Simulation summary

AlWCo6 (P4/mmm, #123) by DFT-r2SCAN (remark: another spin order may be lower) -> net magnetic moment 4.82 μB/formula unit